DFT results

Nb2MoIr [P4/mmm]; r2SCAN; principal component of the electric field gradient at the niobium site: -0.68 ×10²¹ V/m²; (V_xx − V_yy)/V_zz at the Nb site: 0.87; size of the Nb NMR quadrupolar coupling C_Q: 5.24 MHz; highest Nb NQR frequency: 0.818 MHz; principal component of the electric field gradient at the molybdenum site: -5.82 ×10²¹ V/m²; (V_xx − V_yy)/V_zz at the Mo site: 0.00
MnNbTe4 [P2/m]; HSE06; calculated energy band gap: 0.00 eV